compound, space group, functional, result
YbFe4Ge2, P42/mnm, r2SCAN, interband ε2 at 0.5 eV 86; interband ε2 at 0.75 eV 54; interband ε2 at 1 eV 34; interband ε2 at 1.25 eV 26; interband ε2 at 1.5 eV 20; interband ε2 at 2 eV 15
Sr2In2Al, C2/m, r2SCAN, interband ε2 at 0.5 eV 26; interband ε2 at 0.75 eV 21; interband ε2 at 1 eV 19; interband ε2 at 1.25 eV 22; interband ε2 at 1.5 eV 26; interband ε2 at 2 eV 21
Zn6Ga12Al, R-3, r2SCAN, interband ε2 at 3 eV 11; interband ε2 at 5 eV 2.6
NiPdCu6, P4/mmm, r2SCAN, interband ε2 at 0.5 eV 20; interband ε2 at 0.75 eV 28; interband ε2 at 1 eV 33; interband ε2 at 1.25 eV 29; interband ε2 at 1.5 eV 24; interband ε2 at 2 eV 16
LiO2, Immm, r2SCAN, interband ε2 at 0.5 eV 1.4; interband ε2 at 0.75 eV 0.46; interband ε2 at 1 eV 6.5; interband ε2 at 1.25 eV 9.8; interband ε2 at 1.5 eV 4.3; interband ε2 at 2 eV 1.9
Sr3Pt8Sn, R3m, r2SCAN, interband ε2 at 3 eV 13; interband ε2 at 5 eV 6.6
Sc2Zn3Al3, Amm2, r2SCAN, interband ε2 at 3 eV 15; interband ε2 at 5 eV 11
V5MoRu4, P4/mmm, r2SCAN, interband ε2 at 3 eV 32; interband ε2 at 5 eV 13
TaFe2Ru, F-43m, r2SCAN, interband ε2 at 0.5 eV 69; interband ε2 at 0.75 eV 49; interband ε2 at 1 eV 76; interband ε2 at 1.25 eV 48; interband ε2 at 1.5 eV 32; interband ε2 at 2 eV 26
Sc3Ag2Ga, P4/mmm, r2SCAN, interband ε2 at 0.5 eV 68; interband ε2 at 0.75 eV 32; interband ε2 at 1 eV 22; interband ε2 at 1.25 eV 22; interband ε2 at 1.5 eV 19; interband ε2 at 2 eV 13
Ba2IrPtGe, P4/nmm, r2SCAN, interband ε2 at 0.5 eV 26; interband ε2 at 0.75 eV 22; interband ε2 at 1 eV 12; interband ε2 at 1.25 eV 13; interband ε2 at 1.5 eV 12; interband ε2 at 2 eV 9.9
Ti4NbPt5, P4/mmm, r2SCAN, interband ε2 at 0.5 eV 26; interband ε2 at 0.75 eV 18; interband ε2 at 1 eV 28; interband ε2 at 1.25 eV 39; interband ε2 at 1.5 eV 40; interband ε2 at 2 eV 24
La2Ni6GaSi, C2/m, r2SCAN, interband ε2 at 3 eV 10; interband ε2 at 5 eV 7.2
Y3Ga2Si3, Cmcm, r2SCAN, interband ε2 at 0.5 eV 62; interband ε2 at 0.75 eV 47; interband ε2 at 1 eV 38; interband ε2 at 1.25 eV 31; interband ε2 at 1.5 eV 23; interband ε2 at 2 eV 18
SrCoGa6, P4/mmm, r2SCAN, interband ε2 at 0.5 eV 79; interband ε2 at 0.75 eV 53; interband ε2 at 1 eV 34; interband ε2 at 1.25 eV 24; interband ε2 at 1.5 eV 19; interband ε2 at 2 eV 19
CuNiCo4Se8, F-43m, r2SCAN, interband ε2 at 0.5 eV 52; interband ε2 at 0.75 eV 18; interband ε2 at 1 eV 11; interband ε2 at 1.25 eV 14; interband ε2 at 1.5 eV 20; interband ε2 at 2 eV 18
SrAg10Al2, Fmmm, r2SCAN, interband ε2 at 3 eV 4.0; interband ε2 at 5 eV 4.1
Mn2IrSi, I-4m2, r2SCAN, interband ε2 at 3 eV 20; interband ε2 at 5 eV 11
Mg3PtAu, Fmmm, r2SCAN, interband ε2 at 3 eV 6.9; interband ε2 at 5 eV 4.2
V2MoRu, P4/mmm, r2SCAN, interband ε2 at 3 eV 29; interband ε2 at 5 eV 12
MgHfTa, Cmme, r2SCAN, interband ε2 at 0.5 eV 104; interband ε2 at 0.75 eV 64; interband ε2 at 1 eV 46; interband ε2 at 1.25 eV 31; interband ε2 at 1.5 eV 22; interband ε2 at 2 eV 21
Y6IrS5, C2/m, r2SCAN, interband ε2 at 0.5 eV 43; interband ε2 at 0.75 eV 27; interband ε2 at 1 eV 19; interband ε2 at 1.25 eV 14; interband ε2 at 1.5 eV 14; interband ε2 at 2 eV 8.8
LaAu10Bi, Pmmm, r2SCAN, interband ε2 at 0.5 eV 66; interband ε2 at 0.75 eV 62; interband ε2 at 1 eV 49; interband ε2 at 1.25 eV 35; interband ε2 at 1.5 eV 24; interband ε2 at 2 eV 15
CaAuZnAl2, I4mm, r2SCAN, interband ε2 at 0.5 eV 39; interband ε2 at 0.75 eV 21; interband ε2 at 1 eV 24; interband ε2 at 1.25 eV 25; interband ε2 at 1.5 eV 19; interband ε2 at 2 eV 18
Sr6Sn2NSe, Fm-3m, r2SCAN+rVV10, interband ε2 at 3 eV 16; interband ε2 at 5 eV 2.6
Zr4RhBi2, I4/mcm, r2SCAN, interband ε2 at 0.5 eV 37; interband ε2 at 0.75 eV 40; interband ε2 at 1 eV 37; interband ε2 at 1.25 eV 28; interband ε2 at 1.5 eV 28; interband ε2 at 2 eV 19
SrFeSn3, I4mm, r2SCAN, interband ε2 at 0.5 eV 71; interband ε2 at 0.75 eV 42; interband ε2 at 1 eV 25; interband ε2 at 1.25 eV 23; interband ε2 at 1.5 eV 24; interband ε2 at 2 eV 24
Rh5Sn3, Pbam, r2SCAN, interband ε2 at 0.5 eV 42; interband ε2 at 0.75 eV 38; interband ε2 at 1 eV 54; interband ε2 at 1.25 eV 45; interband ε2 at 1.5 eV 40; interband ε2 at 2 eV 24
Ti4Ru3Cu, Pmmm, r2SCAN, interband ε2 at 0.5 eV 37; interband ε2 at 0.75 eV 29; interband ε2 at 1 eV 26; interband ε2 at 1.25 eV 29; interband ε2 at 1.5 eV 30; interband ε2 at 2 eV 24
gamma-Ag5Zn8, -, r2SCAN, interband ε2 at 3 eV 11; interband ε2 at 5 eV 2.6
Li2B24C, P-4n2, r2SCAN, interband ε2 at 3 eV 1.1; interband ε2 at 5 eV 6.2
La6NiRu2Cl3, C2/m, r2SCAN+rVV10, interband ε2 at 3 eV 12; interband ε2 at 5 eV 5.1